DFT results

According to HSE06 with spin–orbit coupling, Ca2SnTe3 [Immm] has a thermopower of the undoped material at 900 K assuming DOS-proportional scattering of -563 uV/K. According to DFT (r2SCAN), a neutral Mo-site vacancy in Ta3W2Mo [Pm] (36-atom cell, from the pure elements) has a ΔEf of 4.11 eV. At the hybrid DFT (HSE06) level, Bi3AsSe2(010) [C2/c] (20.7 Å film) shows a computed band gap of 0.00 eV. At the PET-MAD-S 1.6+D3(BJ) (machine-learned potential) level, Cd2SiTe4 [I-42m] shows a GH of 11.47 GPa, a polycrystalline Young's modulus (Hill) of 30.20 GPa, an elastic constant C11 of 41.14 GPa, an elastic constant C12 of 14.63 GPa, an elastic constant C13 of 25.09 GPa and an elastic constant C33 of 34.97 GPa. According to HSE06 with spin–orbit coupling, holes in Ca3TeSe2 [P-3m1] has a (PF/τ)_max (300 K) of 3.4 ×10¹⁰ W/(m K² s), a (PF/τ)_max (600 K) of 7.9 ×10¹⁰ W/(m K² s) and a (PF/τ)_max (900 K) of 13 ×10¹⁰ W/(m K² s). According to DFT (r2SCAN), HfZrBiP [P63mc] has an electric field gradient Vzz at Hf of -4.08 ×10²¹ V/m², an electric field gradient asymmetry η at the hafnium nucleus of 0.00, a magnitude of CQ(Hf) of 332 MHz, a position of the highest-frequency peak in the hafnium NQR spectrum of 71.2 MHz, an electric field gradient Vzz at Zr of -1.27 ×10²¹ V/m² and an electric field gradient asymmetry η at the zirconium nucleus of 0.00. At the r2SCAN+rVV10 level, Rb3AlP2 [Ibam] shows an energy separation ΔE to the next valence band of 0.35 eV. According to DFT (r2SCAN), GdLu3S6 [P21/m] has a hole effective mass at 3° from [10−1] of 0.31 mₑ, a b-axis hole effective mass of 1.5 mₑ and a hole effective mass at 4° from [101] of 1.8 mₑ. According to DFT (r2SCAN), NaYbAs2O7 [C2] has an E_form of -2.05 eV per atom. At the r2SCAN+rVV10 level, a-Si0.9Zr0.1O0.348N1.101 (remark: a learned potential made the glass) shows a mass density of 3.26 g cm⁻³. According to DFT (r2SCAN), AgFeCr4Se8 [F-43m] (remark: may be too low, without LO-TO splitting) has an ω_max of 283 cm-1. According to DFT (r2SCAN), YAg3Sc2S6 [C2/m] has an E above hull of 31 meV per atom, a cohesive energy of 4.65 eV per atom and a ρ of 4.45 g cm⁻³. According to DD-RSH-CAM, P on In's site in InAl3P4 [P-43m] has a zero-phonon line for hole capture in charge state +1 of 1.42 eV, a relaxation energy E_rel (hole capture, initial charge +1) of 0.29 eV, a mean energy of the phonons coupled to hole capture by a centre of charge +1 of 42 meV, a lower limit of the Huang-Rhys parameter for hole capture at q = +1 of 7.0, a classical NMP hole-capture barrier (initial charge state +1) of 1.09 eV and a luminescence band maximum for radiative capture of a hole by the defect with charge +1 of 1.13 eV. According to r2SCAN+rVV10, orthorhombic TiGe2(001) on top of rhombohedral Bi2Se3(0001) (remark: this method failed a lab check: work of separation) has a W_sep of 0.65 J m-2. According to r2SCAN with spin–orbit coupling, electrons in CsPrS2 [R-3m] has a Seebeck coefficient at 600 K and a carrier concentration of 1e+18 cm⁻³ of -613 uV/K, a Seebeck coefficient at 600 K and a carrier concentration of 1e+19 cm⁻³ of -416 uV/K, a Seebeck coefficient at 600 K and a carrier concentration of 1e+20 cm⁻³ of -224 uV/K and a Seebeck coefficient at 600 K and a carrier concentration of 1e+21 cm⁻³ of -76 uV/K. According to DFT (PBEsol), a neutral Br-site vacancy in Sr2SbBr [R-3m] (28-atom cell, from the pure elements) (remark: doubtful) has a ΔEf of 4.00 eV.